First-principles data

- Pu$_{2}$Cu$_{17}$ (R-3m): r2SCAN meta-GGA photon-energy span of the hyperbolic band 0.00 eV, CIELAB chroma C*$_{ab}$ 4, L* value 81.8, colour coordinate a* 4, b* component in CIE L*a*b* color space 1, lowest plasma energy ħω_p over all polarisations 2.94 eV
- Sc$_{2}$OSe$_{2}$ (C2/m): r2SCAN+SOC σ/τ in the direction of maximum conductivity at zero doping and T = 900 K 0.0022 ×10¹⁸ per Ω m s, undoped electrical conductivity over relaxation time along the second principal axis at 900 K 0.0017 ×10¹⁸ per Ω m s, lowest principal conductivity over scattering time at 900 K without doping 0.0010 ×10¹⁸ per Ω m s
- Zn$_{4}$STe$_{3}$ (Amm2): GGA-PBEsol lowest zone-centre optic mode frequency (negative when imaginary) 41.07 cm-1, direction-averaged lattice contribution to the thermal conductivity at 300 K 8.336 W/(m·K), mean κ$_{lat}$ of the monoisotopic crystal at T = 300 K 8.605 W/(m·K)
- AgIn$_{2}$PSe$_{2}$ (I-4m2), Sr$_{Ag}$, defect formation energy minimized over growth conditions: r2SCAN+rVV10 with HSE06 band edges formation energy (charge +1, Fermi level at VBM) 0.67 eV, formation energy (charge 0, Fermi level at VBM) 1.52 eV
- C$_{2}$H$_{9}$N$_{4}$NaO$_{3}$S (P-1): r2SCAN+rVV10 shifted to the HSE06 gap long-wavelength limit of the optical refractive index n$_{∞}$ 1.66, electronic dielectric constant 2.76, refractive index at 589 nm 1.69, birefringence Δn at long wavelengths 0.248, optical birefringence at 589 nm 0.273, Abbe value 33
- ZnInAlSe$_{4}$ (I-4): r2SCAN+rVV10 V/N 25.2 Å³ per atom
- RbH$_{2}$SeI (Pmma): r2SCAN+rVV10 exfoliation energy (E$_{exf}$) 13.0 meV/Å², E$_{exfoliation}$ 69 meV per atom, monolayer ionization potential 5.47 eV, electron affinity of an isolated layer 1.28 eV
- V$_{2}$CoIr$_{2}$CuAl$_{2}$ (P-4m2): r2SCAN+SOC magnetocrystalline anisotropy constant 0.53 MJ/m³, MCA energy 0.35 meV per magnetic atom, magnetocrystalline anisotropy field μ₀H_A 5.1 T, κ (magnetic hardness) 3.10, upper bound on (BH)_max 14 kJ/m³, spin magnetization 0.26 T